At the GGA-PBE level, Y2Fe14B in P42/mnm shows a formation energy of -0.11 eV per atom.
According to HSE06, Mg3Ir2H12 in Cm has a calculated least direct gap of 4.51 eV, a calculated band gap with spin-orbit coupling of 4.34 eV and a calculated least direct gap with spin-orbit coupling of 4.43 eV.
According to r²SCAN, NiSc4Zn3 in P4/mmm has a nearest neighbours (Sc–Ni) of 2.76 Å and a nearest neighbours (Sc–Zn) of 2.86 Å.
At the r²SCAN level, MgSn3Sr2Zn4(112) surface in P-4m2 (ZnSn termination above Sr2MgZn2Sn) shows a work function of 3.83 eV.
According to r2SCAN+rVV10, SbSn4Te3 in I4/mmm has a states at Fermi level with spin-orbit coupling of 0.41 per eV per atom.
At the LDA level, AlGa2N4Sc in P3m1 ((0001) in-plane biaxial strain of -1.5%) shows an energy relative to the unstrained cell of 6.296 meV/atom and a mean in-plane stress, positive in tension of -5.798 GPa.
According to r2SCAN+U, Mg6O8VZn in P4/mmm has a field gradient Vzz (Zn) of -0.096 ×10²¹ V/m², a field gradient's asymmetry (Zn) of 0.00, a quadrupole coupling size (Zn) of 0.283 MHz, a highest NQR line (Zn) of 0.085 MHz, a field gradient Vzz (V) of 0.65 ×10²¹ V/m² and a field gradient's asymmetry (V) of 0.00.
At the HSE06 level, Ba3OP2Zn in P4/mmm (at 3 GPa) shows a volume of 29.2 Å³ per atom.
According to r²SCAN, Bi2O7Pb2 in Cm has an energy above hull of 65 meV/atom, a cohesive energy of 3.80 eV/atom, a density of 9.74 g/cm³ and a formation energy with spin-orbit coupling of -0.935 eV/atom.
At the r2SCAN+rVV10 level, a monoclinic NbSb2(20-1)/cubic BN(110) junction (remark: this method failed a lab check: work of separation) shows a work of separation of 0.45 J/m².
At the r2SCAN+rVV10 level, I6Na2RbTl3 in C2/m shows a nearest neighbours (Na–I) of 3.19 Å, a nearest neighbours (Tl–I) of 3.36 Å and a nearest neighbours (Rb–I) of 3.50 Å.
According to r2SCAN+rVV10, C10H9N3O4 in P-1 has a hole mass (at 12° from [1−10]) of 5.1 m_e, a hole mass (at 15° from the normal to the ab plane) of 11 m_e and a hole mass (at 20° from [110]) of 46 m_e.